Calculated properties

compound & space group & method & result \\
\hline
Ba2RhCu & P6_3/mmc, No. 194 & r2SCAN+rVV10 & volume of the conventional unit cell 275.8 Å³; number of formula units Z 2 \\
CsPb7 & R-3m & DFT (r2SCAN) & unit-cell volume (hexagonal axes) 1795 Å³; number of formula units Z 6; volume per atom 37.40 Å³ \\
Mg2Pt9Ru & P4/mmm & DFT (PBEsol) & volume of the conventional unit cell (Z = 1) 178.1 Å³ \\
RhLiCu4 & F-43m, No. 216 & hybrid DFT (HSE06) & volume of the unit cell (Z = 4) 309.0 Å³ \\
GePbSi2C3Sn & Cm, No. 8 & DFT (PBEsol) & volume of the unit cell 251.5 Å³; number of atoms in the cell 16 \\
MoVSe2Te2 & P3m1, No. 156 & SCAN+rVV10 & conventional cell volume (Z = 1) 137.7 Å³; volume per atom 22.95 Å³ \\
trirutile Al2TeO6 & - & r2SCAN+rVV10 & unit-cell volume 172.1 Å³; number of atoms in the cell 18 \\
GeBi2Te4 & R-3m, No. 166 & vdW-DF-cx & conventional cell volume (hexagonal axes, Z = 3) 685.6 Å³ \\
HfO2 & Pbcn, No. 60 & DFT (r2SCAN) & unit cell volume (12 atoms) 145.2 Å³; volume per atom 12.10 Å³ \\
ThIrAu & I4/mmm, No. 139 & DFT (PBE) & unit cell volume (12 atoms) 259.3 Å³ \\
KLiNb2O6 & R3, No. 146 & MACE-MPA-0 (machine-learned potential) & unit cell volume (hexagonal axes) 398.5 Å³; number of formula units Z 3 \\
Au4Ag3Al & P4/mmm & DFT (r2SCAN) & cell volume 136.5 Å³; number of formula units Z 1 \\